First-principles data

crystal; symmetry; method; result
Hf2TiSnTe2S6; Pm; r2SCAN+D3(BJ); "conventional cell volume (Z = 1) 293.7 Å³; volume per atom 24.47 Å³"
HfInN2; P4/mmm; LDA; "conventional cell volume 48.21 Å³; number of atoms in the cell 4; volume per atom 12.05 Å³"